r2SCAN predicts that BaPtSn₄ (space group Cmcm, no. 63) has a cell volume per atom of 26.8 Å³/atom.